{"formula": "Ga2AlN2P", "sg": "Imm2", "case": "(100) facet, 8.5 Å film", "xc": "r2SCAN+SOC", "surface electron affinity χ [eV]": 3.7}
{"formula": "In3GaO6", "sg": "Ia-3", "xc": "r2SCAN", "vib. free energy (50 K) [meV per atom]": 63, "vib. free energy (100 K) [meV per atom]": 61, "vib. free energy (200 K) [meV per atom]": 52, "vib. free energy (298 K) [meV per atom]": 36, "vib. free energy (600 K) [meV per atom]": -51, "vib. free energy (1000 K) [meV per atom]": -223}
{"formula": "Cs2IF", "sg": "P4/mmm", "xc": "r2SCAN", "remark": "doubtful: the cell and its end members may not have kept one structure", "energy of mixing ΔE_mix (reference states: CsF and CsI, both in space group Fm-3m) [meV per atom]": 253.0}
{"formula": "Ga2TeS", "sg": "P63mc", "xc": "PBEsol+D3(BJ)", "formation energy [eV/atom]": -0.4}
{"formula": "Ni4RhPt4", "sg": "I4/mmm", "xc": "r2SCAN", "unscreened Drude plasma frequency ħω_p [eV]": 5.69, "localized surface plasmon resonance quality factor −ε1/ε2 at 633 nm": 0.59, "solar absorptance αs (opaque) [%]": 26, "visible light transmittance of a 10 nm film [%]": 17, "width of the hyperbolic frequency range [eV]": 0.00, "mean ε2 over 800–2500 nm (interband only, no Drude term)": 58}
{"formula": "ScLaYAg", "sg": "P4mm", "xc": "optPBE-vdW", "DOS within ~0.2 eV of EF [states/eV per atom]": 1.547}
{"formula": "ScIn3Se4Te2", "sg": "Cm", "xc": "rVV10", "remark": "without LO-TO splitting", "ω_max(Γ) [cm-1]": 220}
{"formula": "NaV3(SO4)2(OH)6", "sg": "R-3m", "xc": "r2SCAN+U shifted to the HSE06 gap", "E_onset (direct absorption, α = 1/μm) [eV]": 3.17, "theoretical absorption edge offset above Eg [eV]": 0.04, "E_onset (direct absorption, α = 10/μm) [eV]": 3.24, "α_direct at λ = 589 nm [per μm]": 0.00, "theoretical maximum power conversion efficiency of a 0.5 μm thick solar cell from direct absorption [%]": 2.7}
{"formula": "LaTe2 (lanthanum ditelluride)", "sg": "P21/c", "xc": "LAK", "theoretical band-gap energy [eV]": 0.0}
{"formula": "NiCo2O6", "sg": "Cmce", "xc": "r2SCAN+U+rVV10", "distance between the nearest cobalt and oxygen atoms [Å]": 1.86, "distance between the nearest nickel and oxygen atoms [Å]": 1.86}
{"formula": "K2ZnH4 (potassium tetrahydridozincate)", "sg": "Pnma", "case": "conduction-band electrons", "xc": "r2SCAN with spin–orbit coupling", "maximum power factor divided by relaxation time at 300 K [×10¹⁰ W/(m K² s)]": 16, "maximum power factor divided by relaxation time at 600 K [×10¹⁰ W/(m K² s)]": 36, "maximum power factor divided by relaxation time at 900 K [×10¹⁰ W/(m K² s)]": 54}
{"formula": "B-type lutetium sesquioxide", "xc": "LC-ωPBE", "theoretical minimum direct band gap [eV]": 11.02, "observed": "Lu2O3 (cubic, Ia-3): band gap = 5.8 eV"}
{"formula": "Mo2TiS3Se3", "sg": "P3m1", "case": "on the lattice of Hf2TiS3Se3", "xc": "r2SCAN+rVV10", "min. optical phonon freq. at Γ (imag. as negative) [cm-1]": -85.72}
{"formula": "crystalline Mo3HfN4 on amorphous HfO2", "xc": "r2SCAN with HSE06 band edges", "remark": "a learned potential made the glass; doubtful", "ΦBp [eV]": 4.09}
{"formula": "SbAsSe3", "sg": "P21/m", "case": "conduction-band electrons", "xc": "HSE06 with spin–orbit coupling", "Seebeck coefficient S at T = 600 K and doping concentration 1e+18 cm⁻³ [uV/K]": -413, "Seebeck coefficient S at T = 600 K and doping concentration 1e+19 cm⁻³ [uV/K]": -311, "Seebeck coefficient S at T = 600 K and doping concentration 1e+20 cm⁻³ [uV/K]": -181, "Seebeck coefficient S at T = 600 K and doping concentration 1e+21 cm⁻³ [uV/K]": -92}
{"formula": "BaErCuS3", "sg": "Cmcm", "case": "holes", "xc": "HSE06", "maximum power factor divided by relaxation time at 300 K [×10¹⁰ W/(m K² s)]": 8.6, "maximum power factor divided by relaxation time at 600 K [×10¹⁰ W/(m K² s)]": 24, "maximum power factor divided by relaxation time at 900 K [×10¹⁰ W/(m K² s)]": 37}
{"formula": "Y3Ru2Si4", "sg": "C2/m", "xc": "r2SCAN", "plasma energy [eV]": 2.93, "Fermi velocity vF (rms) [×10⁵ m/s]": 3.76, "ρ0λ product [×10⁻¹⁶ Ω m²]": 22.9, "smallest principal plasma frequency [eV]": 2.21, "maximum plasma energy ħω_p [eV]": 3.36, "ρλ product along the best axis [×10⁻¹⁶ Ω m²]": 18.6}
{"formula": "PtTiNb2S8", "sg": "P3m1", "xc": "EV93", "DOS within ~0.4 eV of EF [states/eV per atom]": 0.359}
{"formula": "K2CuMn2(SH)S3", "sg": "Cm", "xc": "r2SCAN", "density [g cm⁻³]": 2.99, "energy relative to the most stable decomposition products [meV per atom]": 31, "E_coh [eV/atom]": 3.61}
{"formula": "CaGe2 (calcium digermanide)", "sg": "P63mc", "case": "conduction-band electrons", "xc": "HSE06 with spin–orbit coupling", "Seebeck coefficient S at T = 600 K and doping concentration 1e+18 cm⁻³ [uV/K]": -57, "Seebeck coefficient S at T = 600 K and doping concentration 1e+19 cm⁻³ [uV/K]": -57, "Seebeck coefficient S at T = 600 K and doping concentration 1e+20 cm⁻³ [uV/K]": -62, "Seebeck coefficient S at T = 600 K and doping concentration 1e+21 cm⁻³ [uV/K]": -60}
{"formula": "Bi2SF4", "sg": "P42/mnm", "xc": "r2SCAN", "remark": "has imaginary modes; without LO-TO splitting", "ω_max(Γ) [cm-1]": 394}
{"formula": "CuAl3P2Se2", "sg": "P-4m2", "case": "substitutional O on the P site (O(P))", "xc": "HSE06", "remark": "further charges may be stable", "(+1/-1) CTL above the VBM [eV]": 1.13, "(+1/-1) CTL below the CBM [eV]": 0.77}
{"formula": "Ba2PtZn3Sn4", "sg": "P-4m2", "xc": "r2SCAN", "reflectance dip wavelength [nm]": 720, "reflectance at the dip [%]": 48}
{"formula": "C10H14AgNO6S", "sg": "P21", "xc": "r2SCAN+rVV10 shifted to the HSE06 gap", "E_onset (direct absorption, α = 1/μm) [eV]": 3.17, "theoretical absorption edge offset above Eg [eV]": 0.00, "E_onset (direct absorption, α = 10/μm) [eV]": 3.33, "α_direct at λ = 589 nm [per μm]": 0.00, "theoretical maximum power conversion efficiency of a 0.5 μm thick solar cell from direct absorption [%]": 2.8}
{"formula": "CaLaThB3N6", "sg": "P-1", "xc": "r2SCAN+rVV10", "theoretical band-gap energy [eV]": 2.3}
{"formula": "HoNiSb", "sg": "F-43m", "xc": "revPBE+D3", "formation energy [eV/atom]": -0.9}
{"formula": "Hf2MnFe5B2", "sg": "P4/mbm", "xc": "r2SCAN", "per-atom electron population of the occupied Hf(5d) states": 3.1, "occupied Hf 5d band center relative to the Fermi level [eV]": -2.92, "per-atom electron population of the occupied Mn(3d) states": 5.7, "occupied Mn 3d band center relative to the Fermi level [eV]": -2.09, "per-atom electron population of the occupied Fe(3d) states": 6.8, "occupied Fe 3d band center relative to the Fermi level [eV]": -2.32}
{"formula": "Zr3Ge3Ta2C2", "sg": "Fmmm", "xc": "PBEsol", "remark": "doubtful: the cell and its end members may not have kept one structure", "energy of mixing ΔE_mix (reference states: Zr3TaC and Ge3TaC, both in space group Pm-3m) [meV per atom]": -107.0}
{"formula": "Y4SnSbN", "sg": "Cmcm", "xc": "r2SCAN+rVV10", "(ρλ)_max (worst transport axis) [×10⁻¹⁶ Ω m²]": 36.5, "spin polarization P of the electric current [%]": 33}
{"formula": "Rb2LiUBr6", "sg": "Fm-3m", "xc": "r2SCAN+U shifted to the HSE06 gap", "E_onset (direct absorption, α = 10/μm) [eV]": 3.01, "α_direct at λ = 589 nm [per μm]": 0.00, "theoretical maximum power conversion efficiency of a 0.5 μm thick solar cell from direct absorption [%]": 5.0}
{"formula": "Ba2MgReO6 (barium magnesium rhenium oxide)", "sg": "Fm-3m", "xc": "r2SCAN", "DOS at EF [per eV per atom]": 0.40}
{"formula": "Cr2Te2BrI", "sg": "Pmm2", "case": "no spin", "xc": "rev-vdW-DF2", "DOS within ~0.4 eV of EF [states/eV per atom]": 1.648, "E − E(FM start) [meV per Cr atom]": 1167}